{"formula": "HfNI", "sg": "P4/nmm", "xc": "r2SCAN+D4", "volume of the conventional unit cell [Å³]": 132.5, "number of atoms in the cell": 6}
{"formula": "Ba2CaNAs", "sg": "P4/mmm", "xc": "DFT-LDA", "volume of the conventional unit cell (5 atoms) [Å³]": 134.5}